formula & symmetry & theory & result \\
\hline
HfPd$_{2}$S$_{6}$ & P-3m1 & r2SCAN+rVV10 & cell volume 184.2 Å³; number of formula units Z 1 \\
Ti$_{6}$SeO$_{5}$ & P-62m & N12 & cell volume 126.5 Å³; number of formula units Z 1; volume per atom 10.54 Å³ \\
Sn$_{2}$Au$_{2}$Y & P4/nmm & DFT-PBEsol & cell volume 229.8 Å³; number of formula units Z 2; volume per atom 22.98 Å³ \\
full-Heusler SnPd$_{2}$Hf & - & BEEF-vdW & cell volume (16 atoms) 292.0 Å³; volume per atom 18.25 Å³ \\
HgBaSe$_{2}$ & Pmc2$_{1}$ & revPBE+D3 & cell volume 488.8 Å³; number of formula units Z 4 \\
Sn$_{3}$La$_{6}$N$_{2}$ & I4/mmm & SevenNet-0 (machine-learned potential) & cell volume 668.0 Å³; number of formula units Z 2; volume per atom 30.36 Å³ \\
WZr$_{16}$Pb$_{15}$O$_{48}$ & P1 & DFT (r2SCAN) & cell volume (80 atoms) 1164 Å³; volume per atom 14.55 Å³ \\
magnesium orthosilicate (Mg$_{2}$SiO$_{4}$) & Fd-3m & DFT-PBE & cell volume 539.7 Å³; number of formula units Z 8 \\
rubidium metaphosphate (RbPO$_{3}$) & P2$_{1}$/c & DFT (r2SCAN) & cell volume 717.2 Å³; number of formula units Z 8 \\
InGaAl2P4 & Pm & DFT-PBEsol & cell volume 343.7 Å³; number of atoms in the cell 16 \\
NiBa$_{2}$SbO$_{6}$ & Fm-3m & BLYP & cell volume 562.1 Å³; number of atoms in the cell 40 \\
Ga$_{2}$Al$_{2}$MgCdO$_{8}$ & Imm2 & SevenNet-0 (machine-learned potential) & cell volume 303.3 Å³; number of formula units Z 2; volume per atom 10.83 Å³ \\
Cu$_{2}$V$_{3}$ & I4/mmm & DFT (LDA) & cell volume (Z = 2) 120.0 Å³ \\
AuZr$_{3}$N & I4/mcm & r2SCAN+rVV10 & cell volume 347.8 Å³; number of formula units Z 4 \\
WTiSiGe3 & C2 & revTPSS & cell volume 176.6 Å³; number of atoms in the cell 12 \\
selenium hexafluoride (SeF$_{6}$) & R-3 & HSE06+D3 & cell volume (hexagonal axes, Z = 3) 307.9 Å³; volume per atom 14.66 Å³ \\
Bi$_{3}$AlBa$_{3}$ & Cmce & r2SCAN+rVV10 & cell volume (Z = 8) 2258 Å³ \\
In$_{4}$NiEu & P2$_{1}$/m & PBE+U & cell volume 284.6 Å³; number of formula units Z 2 \\
OsAsTe & F-43m & DFT (r2SCAN) & cell volume 1046 Å³; number of formula units Z 16 \\
Sr$_{4}$Zn$_{2}$SbAsBi$_{2}$ & Cm & PET-OMat-S (machine-learned potential) & cell volume 662.2 Å³; number of formula units Z 2 \\
ThSc$_{2}$RbTe$_{2}$ & P4/mmm & DFT (r2SCAN) & cell volume (6 atoms) 176.9 Å³ \\
Bi$_{2}$PbTe$_{4}$ & I-4m2 & DFT-PBEsol & cell volume (14 atoms) 490.1 Å³; volume per atom 35.01 Å³ \\
Pd2Ag2Zn & I4/mmm & HSEsol & cell volume (10 atoms) 150.9 Å³ \\
BaMo(AsO4)2 & C2/m & DFT (r2SCAN) & cell volume 362.4 Å³; number of formula units Z 2 \\
CaMg5 & P-62m & DFT (r2SCAN) & cell volume (Z = 1) 152.8 Å³ \\
W$_{6}$Ta & C2/m & DFT-PBEsol & cell volume 223.3 Å³; number of formula units Z 2; volume per atom 15.95 Å³ \\
LiCuSb & P63mc & DFT (r2SCAN) & cell volume (6 atoms) 108.1 Å³ \\
stishovite (silica) & - & DFT (LDA) & cell volume (6 atoms) 46.28 Å³ \\
InAl2P3 & P3m1 & DFT-PBEsol & cell volume 132.2 Å³; number of atoms in the cell 6 \\
Cd$_{2}$Cs$_{2}$O$_{3}$ & P2$_{1}$/m & r2SCAN+rVV10 & cell volume 300.7 Å³; number of formula units Z 2 \\
FeMn & P4/mmm & PET-OMAD-S (machine-learned potential) & cell volume 20.16 Å³; number of atoms in the cell 2 \\
CaV2O6 & C2/m & r2SCAN+U & cell volume (Z = 2) 255.2 Å³ \\